DFT results

Crystal; Space group; Case; Functional; Remark; Result; experimental value
silicon-nitrogen glass (64 at.% Si and 36 at.% N, density 2.550 g/cm³); -; -; r2SCAN+rVV10; a learned potential made the glass; cell pressure -2.6 GPa; -
NiAs-type IrSn; -; -; r2SCAN meta-GGA; -; "unit cell dimension a 3.992 Å; cell parameter along the c axis 5.629 Å; density ρ 13.29 g cm⁻³; ⟨dNN⟩ 2.700 Å; shortest Sn–X distance (X in the first shell) 2.700 Å; longest Sn bond length in the first coordination shell 2.700 Å"; a = 3.988, c = 5.567 Å (NiAs type)
Cs2Ga3; I4/mmm; -; r2SCAN meta-GGA; -; "occupation n_5p per Cs atom 5.9; Cs 5p-band center vs. VBM (occupied states) -10.78 eV; occupation n_4s per Ga atom 1.2; Ga 4s-band center vs. VBM (occupied states) -5.95 eV; occupation n_4p per Ga atom 2.3; Ga 4p-band center vs. VBM (occupied states) -2.70 eV"; -
MgZn3S4; P-43m; (100) surface, ending in half a plane of Zn over 2 S; r2SCAN meta-GGA; -; surface energy per unit area 0.75 J/m^2; -
lithium carbodiimide; I4/mmm, #139; -; LAK; -; calculated minimum direct energy gap 3.750 eV; -
zirconium zinc nitride (Zr2ZnN); Cmcm, #63; -; r2SCAN meta-GGA; -; "Drude plasma energy ħΩ_p 3.14 eV; rms electron group velocity at EF 3.47 ×10⁵ m/s; resistivity–mean free path product (ρλ) 18.5 ×10⁻¹⁶ Ω m²; smallest principal plasma frequency 2.32 eV; largest principal plasma frequency 4.15 eV; figure of merit ρλ along the optimal transport axis 10.4 ×10⁻¹⁶ Ω m²"; -
trichloroethane; Pnma, #62; -; r2SCAN+rVV10; -; "modulus of rigidity 5.5 GPa; elastic modulus (E) 13.8 GPa; Poisson's ratio 0.24; density ρ 1.79 g cm⁻³; bulk modulus of elasticity 8.8 GPa; universal anisotropy factor AU 0.60"; -
CaMg6Zn2; P4/mmm; -; r2SCAN meta-GGA; -; "avg. Bader vol. (Ca) 16.2 Å³; avg. Bader vol. (Mg) 17.6 Å³; avg. Bader vol. (Zn) 40.2 Å³"; -
calcium bismuth phosphide (Ca3BiP); C2/m, #12; -; r2SCAN+rVV10; -; "convex hull distance ΔE_hull 58 meV/atom; energy of cohesion 3.71 eV atom⁻¹; density ρ 4.17 g cm⁻³; formation energy with SOC -1.151 eV atom⁻¹"; -
thallium copper americium selenide (TlCuAmSe3); Cmcm, #63; -; r2SCAN+rVV10; -; "occupation n_6s per Tl atom 1.9; Tl 6s-band center vs. EF (occupied states) -4.47 eV; occupation n_6p per Tl atom 0.9; occupation n_3d per Cu atom 9.6; Cu 3d-band center vs. EF (occupied states) -2.38 eV; occupation n_6d per Am atom 2.3"; -
uranium cobalt gold germanide (U2Co2Au5Ge4); I4/mmm, #139; -; r2SCAN meta-GGA; -; volume per atom 18.5 Å³ per atom; -
In-Bi compound In4Bi; P-3m1, #164; -1.6% [1-100] uniaxial strain; DFT-LDA; -; "DOS near EF (about ±0.2 eV) 0.419 states/eV per atom; strain energy 0.509 meV/atom; uniaxial stress (+ tensile, − compressive) -0.391 GPa"; -